Simulation summary

AgCuSr₂ [P2₁/m] by DFT (r2SCAN) → formation energy -0.15 eV/atom
AgPd₂Sc [P4/mmm] by rVV10 → average DOS within approximately ±0.2 eV of the Fermi level 0.573 states/eV per atom, average band velocity magnitude at E_F 1.994 10⁵ m/s
Y3Pt2Zn [P4/mmm] by DFT (r2SCAN) → shear elastic modulus 39.5 GPa, E 104 GPa, ν 0.32, density ρ 9.29 g/cm³, bulk modulus 95.9 GPa, elastic anisotropy (universal index) 0.07
CoFeV₂ [P4/mmm] by DFT (r2SCAN) → on-site magnetic moment m_V 0.78 Bohr magnetons, on-site magnetic moment m_Fe -2.05 Bohr magnetons, on-site magnetic moment m_Co 1.45 Bohr magnetons
Ba2PbNpO6 [C2/m] by r2SCAN+U → formation energy -2.82 eV/atom
BaCsPO₄ [Pnma] by DFT (r2SCAN) → average Cs Bader charge 0.86 e, average Ba Bader charge 1.67 e, average P Bader charge 3.83 e, average O Bader charge -1.59 e
Cu2GaAlTe4 [I-42m], (101) surface, ending in half a plane of Ga over Te, from the bulk band edges by hybrid DFT (HSE06) → conduction band minimum below the vacuum level 4.34 eV
ZnNaKO₂ [C2/c], (010) slab, 9.6 Å thick layer by r2SCAN+D4 → surface ionization potential (IP) 2.51 eV
Pd₃Nb₁₃ [Amm2] by phonons alone in r2SCAN, at 300 K → conduction-electron mean free path at room temperature calculated with r2SCAN plus any correction for spin-orbit interaction 3.3 nm, r2SCAN electron-phonon resistivity at room temperature, SOC-corrected where applicable 41.32 μΩ-cm
Rb3Ca2SnCl9 [P-3m1] by r2SCAN+rVV10 → V_zz(Ca) 0.053 ×10²¹ V/m², asymmetry parameter of the electric field gradient at Ca 0.00, magnitude of C_Q(Ca) 0.052 MHz, highest Ca NQR frequency 0.011 MHz, V_zz(Sn) -0.199 ×10²¹ V/m², asymmetry parameter of the electric field gradient at Sn 0.00
NASICON-type CuTi₂P₃O₁₂, (011̄2) slab, top layer a half-occupied layer of Cu, then O by DFT (r2SCAN) → calculated forbidden gap width at the crystal surface 0.67 eV
Al₃CuNiPt₃ [R3], neutral platinum antisite on the aluminum site (Pt_Al), 32-atom supercell, referenced to the pure elements by hybrid DFT (HSE06) (remark: doubtful: it includes the strain energy of another functional's geometry) → E_form 1.80 eV
GeP3 [R-3m], holes by r2SCAN+SOC (remark: The undoped crystal's own electrons and holes change the coefficient by 10 μV/K or more up to 10²¹ per cm³ at 300 K, up to 10²¹ at 600 K and up to 10²¹ at 900 K, and the second set's often at heavier doping and lower temperature too. Those values hang on the overlap, and on giving electrons and holes the same relaxation time. r2SCAN can close a real gap. HSE06 gives these bands no gap) → Seebeck coefficient S at T = 900 K and doping concentration 1e+18 cm⁻³ 9 μV K⁻¹, Seebeck coefficient S at T = 900 K and doping concentration 1e+19 cm⁻³ 9 μV K⁻¹, Seebeck coefficient S at T = 900 K and doping concentration 1e+20 cm⁻³ 9 μV K⁻¹, Seebeck coefficient S at T = 900 K and doping concentration 1e+21 cm⁻³ 8 μV K⁻¹
SrNiGe2Si [I4mm] by DFT (r2SCAN) → V_zz(Sr) 2.32 ×10²¹ V/m², asymmetry parameter of the electric field gradient at Sr 0.00, magnitude of C_Q(Sr) 17.1 MHz, highest Sr NQR frequency 2.86 MHz, V_zz(Ni) -1.99 ×10²¹ V/m², asymmetry parameter of the electric field gradient at Ni 0.00
Pt₉CrV₂ [P4/mmm] by DFT (r2SCAN) → formation energy -0.47 eV/atom
Sr3TiNb2O9 [P-3m1] by r2SCAN+U → unscreened Drude plasma frequency ħω_p 3.95 eV, lowest plasmon energy 1.91 eV, width of the transparency window above the plasmon 2.75 eV, ⟨ε_2^inter⟩ (800–2500 nm) 0.42